r2SCAN+U gives MnV4O5 (C2/m) a unit cell volume of 204.0 Å³, a number of atoms in the cell of 20 and a volume per atom of 10.20 Å³.
DFT-r2SCAN gives half-Heusler titanium nickel stannide a unit cell volume (Z = 4) of 206.0 Å³.
DFT (LDA) gives Zn4SSeTe2 (P-42m) a unit cell volume of 189.1 Å³, a number of formula units Z of 1 and a volume per atom of 23.63 Å³.
r2SCAN+rVV10 gives perovskite calcium zirconium sulfide a unit cell volume (Z = 4) of 439.8 Å³.
DFT-r2SCAN predicts that Mo3Cr (Fm-3m) has a unit cell volume of 236.2 Å³ and a number of formula units Z of 4.
DFT-PBE gives potassium hexafluoroniobate(V) (KNbF6) (P42/mcm) a unit cell volume of 289.4 Å³, a number of atoms in the cell of 16 and a volume per atom of 18.09 Å³.
PET-OMAD-S (machine-learned potential) gives CaY3Pt4Mg2 (C2) a unit cell volume (Z = 2) of 421.0 Å³ and a volume per atom of 21.05 Å³.
MACE-MPA-0 (machine-learned potential) gives LaBi2 (Cmce) a unit cell volume of 806.3 Å³ and a number of formula units Z of 8.